Calculated properties

Task: estimate the DFT-r2SCAN result for MgCd2SnO4 (magnesium cadmium tin oxide) (Imm2, #44) (P = 20 GPa).
Answer: density of states N(E) averaged over approximately EF ± 0.2 eV 0.084 states/eV per atom

Q: What does DFT-r2SCAN give for intermetallic Zr2WMn3 (R-3m, #166)?
A: The formation energy per atom is -0.08 eV/atom.

Q: What does r²SCAN + SOC give for conduction-band electrons in ordered Hg0.5Zn0.5Se (Cm, #8) (remark: The undoped crystal's own electrons and holes change the coefficient by 10 μV/K or more up to 10¹⁸ per cm³ at 900 K, and the second set's often at heavier doping and lower temperature too. Those values hang on the gap, and on giving electrons and holes the same relaxation time. r2SCAN usually makes a gap too narrow. HSE06 gives these bands a gap of 0.84 eV)?
A: The thermoelectric power (TEP) at 900 K with doping of 1e+18 per cubic centimetre is -175 μV/K and the thermoelectric power (TEP) at 900 K with doping of 1e+19 per cubic centimetre is -129 μV/K.

Q: What does DFT-r2SCAN give for intermetallic Y3MgCo2 (P4/mmm, #123)?
A: The shortest Y–Co distance is 2.89 angstrom and the shortest Y–Mg distance is 3.42 angstrom.

Task: estimate the r²SCAN + SOC result for CuBiOTe (P4/nmm, #129) (remark: The undoped crystal's own electrons and holes change the coefficient by 10 μV/K or more up to 10²⁰ per cm³ at 300 K, up to 10²⁰ at 600 K and up to 10²¹ at 900 K, and the second set's often at heavier doping and lower temperature too. Those values, of which some even have their sign reversed, hang on the overlap, and on giving electrons and holes the same relaxation time. r2SCAN can close a real gap. HSE06 gives these bands a gap of 0.20 eV).
Answer: intrinsic thermopower at 300 K with a scattering rate proportional to the density of states -67 μV/K, intrinsic thermopower at 600 K with a scattering rate proportional to the density of states -56 μV/K and intrinsic thermopower at 900 K with a scattering rate proportional to the density of states -46 μV/K

Q: What does r²SCAN+rVV10 give for the 119Sn Mössbauer spectrum of CdMn2SnCl8 (P2/m)?
A: The chemical isomer shift of tin relative to SnO2 or CaSnO3 is 4.40 mm/s, the QS(Sn) is 0.16 mm/s, the EFG tensor eigenvalue Vzz for Sn is -1.96 ×10²¹ V/m² and the (Vxx − Vyy)/Vzz at the Sn site is 0.25.

Q: What does r²SCAN+rVV10 give for Rb2LiSrCl5 (rubidium lithium strontium chloride) (Cmc2_1, #36)?
A: The a-axis hole effective mass is 5.4 mₑ and the c-axis hole effective mass is 15 mₑ.

Q: What does r²SCAN+rVV10 with HSE06 band edges give for the v_Te defect in AgMg2GaTe4 (silver magnesium gallium telluride) (I-42m, #121) (at the chemical potential limit most favorable to the defect)?
A: The formation energy ΔEf with the Fermi level at the center of the bandgap is 2.57 eV.